Computed values

r2SCAN+rVV10 predicts that a neutral vacancy on the indium sublattice in In2SeS2 [I4_1md] (under indium-rich conditions) has a formation energy before relaxation of 5.68 eV and a change in total magnetic moment of 1 Bohr magnetons.
DFT (r2SCAN) predicts that a neutral vacancy on the magnesium sublattice in α-PbO2-type magnesium fluoride (under magnesium-rich conditions) has a formation energy before relaxation of 14.51 eV and a change in total magnetic moment of 2 Bohr magnetons.
DFT (r2SCAN) gives a neutral Sn vacancy in Pd2Sn [Pnma] (Sn-rich) a formation energy before relaxation of 2.22 eV and a change in total magnetic moment of 0.0 Bohr magnetons.
DFT (r2SCAN) predicts that a neutral vacancy on the silicon sublattice in Ca14Si19 [R-3c] (Wyckoff position 12c at (0, 0, 0.15), Si-rich limit) has a formation energy before relaxation of 1.45 eV.
DFT (r2SCAN) gives a neutral vacancy on the nickel sublattice in CuAl2-type Ta2Ni (under nickel-rich conditions) a formation energy before relaxation of 2.97 eV and a change in total magnetic moment of 0.0 Bohr magnetons.
DFT (r2SCAN) predicts that a neutral vacancy on the phosphorus sublattice in Hg2GeSiP4 [I-4] (under phosphorus-rich conditions) has a formation energy before relaxation of 2.70 eV.
DFT (r2SCAN) predicts that a neutral vacancy on the thorium sublattice in Th5Pb4 [P6_3/mcm] (4d site at (1/3, 2/3, 0), Th-rich limit) has a formation energy before relaxation of 1.85 eV.
DFT (r2SCAN) gives a neutral vacancy on the strontium sublattice in SrNi5P3 [Cmcm] (under strontium-rich conditions) a formation energy before relaxation of 3.46 eV and a change in total magnetic moment of 0.0 Bohr magnetons.
DFT (r2SCAN) predicts that a neutral vacancy on the barium sublattice in BaNb(PO4)2 [C2/m] (under barium-rich conditions) has a formation energy before relaxation of 7.23 eV and a change in total magnetic moment of 0.0 Bohr magnetons.
DFT (r2SCAN) gives a neutral Al vacancy in Cr2AlC MAX phase [P63/mmc] (Al-rich) a formation energy before relaxation of 2.86 eV and a change in total magnetic moment of 0.8 Bohr magnetons.